First-principles data

Calculations on tetragonal Sr5Mn5O13 (P4/m, #83) with r2SCAN+U yield a conventional cell volume (23 atoms) of 284.5 Å³.
With rev-vdW-DF2, we obtain for Cu5Te3 (R-3m) a volume of the unit cell (hexagonal axes) of 452.2 Å³ and a number of formula units Z of 3.
With MS1, we obtain for vacancy-ordered double perovskite Rb2TiCl6 (Fm-3m) a unit cell volume of 1059 Å³ and a number of atoms in the cell of 36.
With PET-OMat-S (machine-learned potential), we obtain for tetragonal WFe2ScN (P4/mmm, #123) a conventional cell volume of 63.88 Å³ and a number of atoms in the cell of 5.
With r2SCAN meta-GGA, we obtain for monoclinic FePt3Zn (C2/c, #15) a volume of the unit cell of 288.6 Å³ and a number of atoms in the cell of 20.
With r2SCAN meta-GGA, we obtain for ScZr4In5 (P4/mmm) a unit-cell volume of 220.1 Å³, a number of formula units Z of 1 and a volume per atom of 22.01 Å³.
With rev-vdW-DF2, we obtain for monoclinic CuAgC8As6 (Cm, #8) a unit cell volume (32 atoms) of 489.8 Å³.
With DFT-LDA, we obtain for Zr2CN (C2/m) a unit cell volume of 290.0 Å³ and a number of formula units Z of 6.
Calculations on rhombohedral RbNa2ScF6 (R3c, #161) with r2SCAN meta-GGA yield a unit-cell volume (hexagonal axes, Z = 6) of 887.4 Å³.
With r2SCAN+rVV10, we obtain for monoclinic AgAlP2S6 (C2, #5) a unit cell volume (Z = 2) of 405.4 Å³.
Calculations on cubic FeRh6Ir (Fm-3m, #225) with r2SCAN meta-GGA yield a unit-cell volume (32 atoms) of 437.4 Å³.
Calculations on monoclinic Mo6C5 (C2/m, #12) with PET-MAD-S 1.6 (machine-learned potential) yield a unit cell volume (Z = 2) of 251.1 Å³ and a volume per atom of 11.41 Å³.
With DFT (PBEsol), we obtain for rhombohedral In3AlSb4 (R3m, #160) a cell volume V (hexagonal axes) of 798.7 Å³ and a number of atoms in the cell of 24.
Calculations on Nb2CuCS2 (P3m1) with r2SCAN meta-GGA yield a unit cell volume (Z = 1) of 88.10 Å³.
Calculations on cubic lanthanum hexaboride (Pm-3m, #221) with SCAN yield a unit cell volume (Z = 1) of 71.12 Å³.
With MS-B86bl, we obtain for orthorhombic W6B3C (Amm2, #38) a conventional cell volume of 228.3 Å³ and a number of formula units Z of 2.
Calculations on spinel tritin tetranitride (Fd-3m, #227) with DFT-LDA yield a conventional cell volume of 745.2 Å³, a number of formula units Z of 8 and a volume per atom of 13.31 Å³.
Calculations on rhombohedral CaAu4Bi2 (R-3m, #166) with DFT (PBEsol) yield a cell volume (hexagonal axes, Z = 3) of 495.5 Å³.
Calculations on monoclinic Hf4Mo3 (C2/m, #12) with DFT (PBEsol) yield a unit cell volume of 254.5 Å³, a number of atoms in the cell of 14 and a volume per atom of 18.18 Å³.
Calculations on tetragonal Hf4CN (I41md, #109) with SevenNet-0 (machine-learned potential) yield a cell volume of 385.2 Å³ and a number of formula units Z of 4.
With HSE06 hybrid DFT, we obtain for tetragonal Ga2Se5 (I4/m, #87) a volume of the unit cell (Z = 2) of 358.8 Å³.
Calculations on monoclinic Y3LuTe2SeS (Pm, #6) with MACE-MPA-0 (machine-learned potential) yield a conventional cell volume of 204.6 Å³ and a number of formula units Z of 1.
With SCAN, we obtain for Hf2TiVN4 (Cmmm) (remark: doubtful) a cell volume V of 169.3 Å³, a number of formula units Z of 2 and a volume per atom of 10.58 Å³.
With DFT-LDA, we obtain for Na3As-type trisodium phosphide a cell volume (8 atoms) of 174.6 Å³.
Calculations on Pt3Al (I4/mcm) with r2SCAN meta-GGA yield a unit-cell volume of 236.0 Å³, a number of formula units Z of 4 and a volume per atom of 14.75 Å³.
With r2SCAN meta-GGA, we obtain for Ru4PdSi5 (P4/mmm) a unit-cell volume of 126.8 Å³ and a number of formula units Z of 1.
Calculations on monoclinic Sc4AlN5 (C2/m, #12) with DFT (PBEsol) yield a unit cell volume of 213.2 Å³ and a number of atoms in the cell of 20.
With r2SCAN+rVV10, we obtain for rhombohedral Ge2S3F (R3, #146) a volume of the conventional unit cell (hexagonal axes) of 766.1 Å³ and a number of formula units Z of 6.
Calculations on cubic Tl3PaSe4 (I-43m, #217) with r2SCAN+rVV10 yield a volume of the conventional unit cell of 489.9 Å³ and a number of atoms in the cell of 16.
With PET-OMAD-S (machine-learned potential), we obtain for rhombohedral RbAsTe2 (R3m, #160) a cell volume (hexagonal axes, 12 atoms) of 396.9 Å³ and a volume per atom of 33.07 Å³.
Calculations on triclinic SrCaCl2Br2 (P-1, #2) with SevenNet-l3i5 (machine-learned potential) yield a volume of the conventional unit cell of 381.9 Å³ and a number of formula units Z of 2.
Calculations on rhombohedral Mg2SeTe (R-3m, #166) with DFT-LDA yield a volume of the conventional unit cell (hexagonal axes) of 267.2 Å³ and a number of formula units Z of 3.